Q: What does r2SCAN+rVV10 with HSE06 band edges give for Fd-3m Si(100) on I-42d MgGeP2(001), fit 3 (remark: this method missed its lab check)?
A: The VBM of Si relative to MgGeP$_{2}$ is 0.13 eV and the CBM of Si relative to MgGeP$_{2}$ is -0.84 eV.

Q: What does r²SCAN give for MgIn2Ga6 in P6/mmm?
A: The free-carrier plasma energy without interband screening is 6.90 eV, the lowest unscreened intraband plasma energy over electric-field directions is 6.75 eV, the position of the lowest plasmon resonance is 12.81 eV, the plasmonic quality factor −ε$_{1}$/ε$_{2}$ at 633 nm is 0.45, the solar absorptivity of the opaque material is 23 % and the T$_{vis}$ of a 10 nm film is 11 %.

Q: What does r²SCAN give for Ca3Ir2B in C2/c?
A: The EFG tensor eigenvalue V$_{zz}$ for B is -2.57 ×10²¹ V/m², the EFG asymmetry parameter η at the B site is 0.04, the absolute value of the nuclear quadrupole coupling constant of boron is 2.52 MHz and the highest zero-field quadrupole resonance frequency of the B nuclei is 1.26 MHz.

Task: estimate the PET-OMAD-S (machine-learned potential) result for CuGe$_{2}$PdSr in I$\bar{4}$m2, tetragonal.
Answer: lowest Γ-point phonon frequency excluding acoustic modes (imaginary reported as negative) 53.25 cm-1

Task: estimate the r2SCAN+rVV10 result for Ba$_{2}$PaS$_{6}$Tm in P2$_{1}$/c, monoclinic.
Answer: volume per atom 27.1 Å3/atom

Q: What does r2SCAN+rVV10 give for P2TeS6 in R3?
A: The P 3p orbital occupancy per atom is 2.9, the Te 5s orbital occupancy per atom is 2.0, the centre of gravity of the occupied Te 5s states with respect to the top of the valence band is -11.37 eV, the Te 5p orbital occupancy per atom is 3.0, the S 3p orbital occupancy per atom is 4.5 and the centre of gravity of the occupied S 3p states with respect to the top of the valence band is -2.77 eV.

Q: What does r2SCAN with HSE06 band edges give for Cl on O's site in HfGe2O6 in C2/c (site 8f at 0.13 0.49 0.95)?
A: The emission bandwidth at 300 K for hole capture by a center of charge -1 is 0.73 eV.

Task: estimate the r²SCAN result for Al$_{3}$Y$_{2}$ in Immm, orthorhombic.
Answer: EFG tensor eigenvalue V$_{zz}$ for Y -1.02 ×10²¹ V/m² and EFG asymmetry parameter η at the Y site 0.56

Task: estimate the r2SCAN+U result for Fe$_{6}$GaIn$_{3}$MnO$_{18}$Ti in P312, trigonal.
Answer: net magnetic moment μ 0.17 μ_B/atom

Q: What does r²SCAN give for F$_{8}$MgPd$_{2}$ in C2/m, monoclinic?
A: The band-gap shift per unit pressure is -1.3 meV/GPa, the calculated slope of E$_{g}$ versus the natural logarithm of volume is 0.07 eV, the calculated volume deformation potential of the minimum direct band gap is -0.70 eV, the d ln M/d ln V is 0.31 and the bulk modulus is 56.9 GPa.

Q: What does r²SCAN give for γ-GeMg$_{2}$O$_{4}$ (uniaxial [001] strain of -1.5%)?
A: The lowest Γ-point phonon frequency excluding acoustic modes (imaginary reported as negative) is 207.4 cm-1.

Q: What does r²SCAN give for GaIn$_{3}$Sr in I4mm, tetragonal?
A: The real part of the dielectric function at 633 nm is -0.66 and the imaginary part of the relative permittivity at 633 nm is 29.

Task: estimate the r²SCAN result for CuNiS2 in Cmc21.
Answer: maximum spin moment within an atomic sphere 0.46 μ_B

Task: estimate the r2SCAN+U result for La3Fe2O10 in C2/m.
Answer: O a-axis RMS displacement at 298 K 0.091 Å, root-mean-square displacement of oxygen atoms along b at 298 K 0.089 Å and rms thermal displacement of O atoms parallel to c at 298 K 0.093 Å

Task: estimate the r²SCAN result for CuRhZn$_{2}$ in P4/mmm, tetragonal.
Answer: volume-normalised absorption cross-section of a small spherical particle in water over 400–700 nm 17 μm²/μm³ and volume-normalised absorption cross-section of a small spherical particle in water over 700–1350 nm 6.7 μm²/μm³

Task: estimate the r2SCAN+rVV10 result for BiRb$_{4}$Se$_{8}$Sm$_{3}$ in R$\bar{3}$m, rhombohedral.
Answer: m$_{n}$* parallel to the (001) plane 0.64 m_e and electron effective mass along [001] 0.78 m_e

Task: estimate the TASK result for Pd substituting for Bi in Ba2BiTaO6 in R-3 (1 in 4) (remark: doubtful: the moment doesn't fit the electron count, so bands are partly filled on this k-mesh).
Answer: total spin magnetic moment of the cell 1.745 μ_B and highest spin moment of any atom 1.212 μ_B

Task: estimate the r²SCAN result for AuFeSc$_{2}$ in P4/mmm, tetragonal.
Answer: NN Sc–Fe separation 2.79 Å and NN Sc–Au separation 2.92 Å

Task: estimate the r2SCAN with spin–orbit coupling result for Bi$_{2}$O$_{6}$ScY in R3, rhombohedral.
Answer: SOC-induced valence-band spin splitting 0.00 meV, conduction-band spin splitting 310 meV and spin-splitting parameter α of the conduction band 1.1 eV Å

Task: estimate the r²SCAN result for Ba$_{2}$O$_{9}$P$_{2}$Te in P$\bar{1}$, triclinic (at a temperature of 600 K).
Answer: wavenumber below which vibrational modes carry 50% of the heat current 36 cm-1 and wavenumber below which vibrational modes carry 90% of the heat current 181 cm-1

Q: What does r²SCAN give for CSbZr$_{3}$ in Cmcm, orthorhombic?
A: The Sb 5p orbital occupancy per atom is 3.6 and the E$_{F}$-referenced center of mass of the occupied Sb 5p partial DOS is -3.64 eV.

Q: What does r2SCAN+U give for KZnCrF$_{6}$ in P$\bar{3}$1c (at T = 300 K)?
A: The median v$_{g}$ of heat-carrying phonons along the κ$_{max}$ direction is 1.7 km s⁻¹ and the median lifetime of heat-carrying phonons along the direction of highest thermal conductivity is 4.1 ps.

Task: estimate the TASK result for Li$_{2}$RaSe$_{4}$Sn in I$\bar{4}$2m, tetragonal.
Answer: electron effective mass m* 0.59 m_e

Q: What does r²SCAN give for IrNi$_{2}$Sb$_{6}$ in P$\bar{3}$1m, trigonal?
A: The avg. Bader vol. (Ni) is 13.8 Å^3, the avg. Bader vol. (Ir) is 23.0 Å^3 and the avg. Bader vol. (Sb) is 23.9 Å^3.